As<sub>2</sub>CuLa<sub>2</sub>O<sub>2</sub>Rh in P-4m2, #115, at 300 K
functional: r²SCAN
frequency below which heat is carried in 100 nm grains (50%): 114 cm-1
frequency below which heat is carried in 100 nm grains (90%): 379 cm-1

hexagonal BN(0001)/CuInS<sub>2</sub>(110) interface, coincidence cell 2
functional: r2SCAN+rVV10
work of separation: 0.269 J/m²
shortest distance across: 3.27 Å
interface dipole: -0.240 eV

CFe<sub>2</sub>Ti<sub>2</sub> in Fd-3m, #227, double counting: fixed, bands: pbesol, kelvin: 600
functional: PBEsol+DMFT at 600 K with a fixed double counting, paramagnetic
paramagnet's gap by DMFT: 0.0 eV
mass enhancement by DMFT: 2.17
electronic heat capacity coefficient γ by DMFT, per formula unit: 33.9 mJ/(mol K²)
paramagnet's largest lasting local moment along one axis by DMFT: 1.13 μB
largest instantaneous local moment along one axis by DMFT: 2.11 μB

Mg2Al2Se3S2 in P-3m1
functional: r2SCAN+rVV10
density: 3.39 g/cm³
energy above competing phases: 1 meV/atom
cohesive energy: 4.14 eV/atom

LuNaSe<sub>2</sub>(11-20) slab in R-3m, #166, 6.0 Å film
functional: sX-LDA
remark: doubtful: it includes the strain energy of another functional's geometry
surface energy: 1.0 J/m2

Cs<sub>4</sub>O<sub>4</sub>Ti in C2/m, #12
functional: GGA-PBEsol
volume: 24 Å³/atom

Al<sub>2</sub>S<sub>5</sub>Zn<sub>2</sub> in P2<sub>1</sub>, #4
functional: r2SCANh
remark: without LO-TO splitting
highest zone-center phonon frequency: 484 cm-1

BiIrSe in P213, electrons
functional: HSE06+SOC
highest power factor over relaxation time (with a coefficient of at least 100 microvolt per K, 300 K): 13 ×10¹⁰ W/(m K² s)

Cu2MoBr6 in R-3
functional: r2SCAN+D4
barrier to sliding: 1.83 meV/Å²
barrier to sliding, at the harder gap if there are two: 1.83 meV/Å²

Ge<sub>6</sub>S<sub>57</sub>Se<sub>37</sub> glass
functional: r2SCAN+rVV10
remark: a learned potential made the glass; this method failed its lab check; its conductivities tend to be low
Allen-Feldman thermal conductivity (100 K): 0.117 W/(m K)
Allen-Feldman thermal conductivity (150 K): 0.123 W/(m K)
Allen-Feldman thermal conductivity (200 K): 0.126 W/(m K)
Allen-Feldman thermal conductivity (250 K): 0.127 W/(m K)
Allen-Feldman thermal conductivity (400 K): 0.129 W/(m K)
Allen-Feldman thermal conductivity (500 K): 0.129 W/(m K)

β-Al<sub>0.75</sub>In<sub>0.25</sub>GaO<sub>3</sub>/β-Al<sub>0.5</sub>Ga<sub>1.5</sub>O<sub>3</sub> heterojunction (substrate: β-Al<sub>0.5</sub>Ga<sub>1.5</sub>O<sub>3</sub>(010))
functional: a dielectric-dependent hybrid+SOC
electron barrier from the first layer into the second: -0.024 eV
calculated first layer's gap: 5.611 eV
calculated second layer's gap: 5.583 eV

LaNi2GaAs in P4/nmm
functional: r²SCAN
calculated band gap: 0.0 eV